Computed values

Y$_{4}$Al$_{4}$O$_{11}$ (P1); DFT (r2SCAN); Fröhlich α (electrons) 3.44; conduction-band polaron binding energy 274 meV; conduction-band polaron mass 5.5 m_0; Fröhlich α (holes) 2.70; polaronic binding energy of a hole 211 meV; average LO phonon energy 76 meV
Sr$_{8}$IrGa$_{2}$ (C2/m); DFT (r2SCAN); d$_{NN}$(Sr–Ir) 3.10 angstrom; d$_{NN}$(Sr–Ga) 3.26 angstrom
Ba4In3 (C2/c); DFT (r2SCAN); V/N 40.4 Å3/atom
barium orthotellurate (Fm$\bar{3}$m); DFT (r2SCAN) (remark: elastically unstable); volumetric mass density 6.12 g/cm³
GaSeS (P1); r2SCAN+rVV10; distance to the convex hull 92 meV/atom; cohesive energy 3.49 eV atom⁻¹; volumetric mass density 4.30 g/cm³
Ti$_{4}$NbN$_{4}$ (I4/m); r2SCAN+SOC; electronic density of states near the Fermi level (within about 0.2 eV) 0.443 states/eV per atom
NbFe$_{4}$Al$_{3}$ (P4/mmm); DFT (r2SCAN); niobium 4d density of states at the Fermi energy per eV per niobium atom 0.25; iron 3d density of states at the Fermi energy per eV per iron atom 0.94; aluminum 3p density of states at the Fermi energy per eV per aluminum atom 0.21
Sr$_{2}$PtAl (R3m), (11$\bar{2}$0) surface, film 4.3 angstroms in thickness; DFT (r2SCAN); average nearest-neighbor distance ⟨d$_{NN}$⟩ 2.711 angstrom; extent of the slab's atomic coordinates along the surface normal 3.084 angstrom; shortest interatomic contact 2.431 angstrom